DFT results

| Compound | Symmetry | Case | Method | Result |
|---|---|---|---|---|
| monoclinic CdPb2O2ICl | Cm | - | r2SCAN+rVV10 shifted to the HSE06 gap | static refractive index n(0) 2.27; optical dielectric constant 5.16; index of refraction n for 589 nm light 2.38; long-wavelength Δn 0.098; birefringence value (Δn) at λ = 589 nm 0.122; ν_d 15 |
| rhombohedral GaTe | R-3m | 2D form, 3 layers thick | rVV10 | cleaving energy 0.3 J m-2 |
| tetragonal MoO5P | P4/n | - | r2SCAN+U+rVV10 | nearest-neighbour P–O distance 1.53 Å; nearest-neighbour Mo–O distance 1.68 Å |
| triclinic Mn17Sc2 | P1 | - | DFT-r2SCAN | total magnetic moment per atom 0.0 μB per atom |
| orthorhombic Ba2OSe | Pmn21 | O_Se | DD-RSH-CAM | (+/0) thermodynamic transition level above the valence band edge 0.68 eV; (+/0) thermodynamic transition level below the conduction band edge 2.96 eV |
| tetragonal IrDySi3 | I4mm | uniaxially strained by +1% along [100] | DFT-HSE06 | calculated electronic band gap 0.0 eV |
| Ra4Fe2S4I5 | I4/m | - | r2SCAN+rVV10 | crystal binding energy relative to isolated atoms 4.16 eV/atom; calculated density 5.73 g/cm^3; energy of formation including the spin-orbit interaction -1.739 eV/atom |
| tetragonal Ba6Rb2Sb5HO | I4/mcm | - | r2SCAN with spin–orbit coupling | valence-band spin-splitting energy 0.00 meV; spin-splitting parameter α of the valence band 0.00 eV Å; conduction-electron spin splitting 0.00 meV; conduction-band spin-splitting constant α 0.00 eV Å |